Q: What does DFT-LDA give for NaLiAg2Se2 in P4mm?
A: The volume of the conventional unit cell is 113.6 Å³ and the number of formula units Z is 1.

Task: estimate the r2SCAN meta-GGA result for MgHgIn2 in I4/mmm.
Answer: volume of the conventional unit cell 187.9 Å³ and number of formula units Z 2

Task: estimate the EAM (force field) result for C15 ZrW2.
Answer: volume of the conventional unit cell (24 atoms) 444.3 Å³ and volume per atom 18.51 Å³

Q: What does MACE-MPA-0 (machine-learned potential) give for cubic perovskite lead metastannate?
A: The volume of the conventional unit cell (5 atoms) is 69.93 Å³ and the volume per atom is 13.99 Å³.

Task: estimate the r2SCAN meta-GGA result for gallium phosphide in P4_2/mnm.
Answer: volume of the conventional unit cell 170.9 Å³, number of atoms in the cell 8 and volume per atom 21.36 Å³

Task: estimate the r2SCANh result for NaRhS2 in R-3m.
Answer: volume of the conventional unit cell (hexagonal axes, 12 atoms) 210.4 Å³ and volume per atom 17.53 Å³

Task: estimate the PET-OMATPES (a learned potential that was trained on r2SCAN), at its own relaxed structure and not DFT's result for pyrite-type nickel diselenide.
Answer: volume of the conventional unit cell 218.4 Å³, number of formula units Z 4 and volume per atom 18.20 Å³

Task: estimate the HSE06+D3 result for Lu2Po3 in R-3m.
Answer: volume of the conventional unit cell (hexagonal axes, Z = 3) 498.0 Å³ and volume per atom 33.20 Å³

Q: What does RPBE give for TiVMnRu in P4mm?
A: The volume of the conventional unit cell is 54.18 Å³ and the number of atoms in the cell is 4.

Q: What does DFT (PBEsol) give for W2Re in Fmmm?
A: The volume of the conventional unit cell (Z = 4) is 184.3 Å³.

Q: What does r2SCAN meta-GGA give for ZrPt8 in C2/m?
A: The volume of the conventional unit cell is 283.8 Å³ and the number of formula units Z is 2.

Q: What does rev-vdW-DF2 give for Pb6PAs3 in R-3m?
A: The volume of the conventional unit cell (hexagonal axes, 30 atoms) is 1034 Å³.

Q: What does HSE06 hybrid DFT give for V4GaC2P in P-6m2?
A: The volume of the conventional unit cell is 89.35 Å³, the number of formula units Z is 1 and the volume per atom is 11.17 Å³.

Q: What does r2SCAN meta-GGA give for double perovskite Ba2ScTaO6 in Fm-3m?
A: The volume of the conventional unit cell is 561.1 Å³, the number of formula units Z is 4 and the volume per atom is 14.03 Å³.

Task: estimate the r2SCAN+rVV10 result for EuWO4 in I41/a.
Answer: volume of the conventional unit cell 332.6 Å³, number of formula units Z 4 and volume per atom 13.86 Å³

Q: What does r2SCAN meta-GGA give for CoAu3Sn6 in P21/c?
A: The volume of the conventional unit cell (20 atoms) is 447.4 Å³.